Computed values

hybrid DFT (HSE06) run on SrRu2S4O2 [#5], -1% biaxial strain in the (001) plane finished: density of states N(E) averaged over approximately E_F ± 0.2 eV = 0.151 states/eV per atom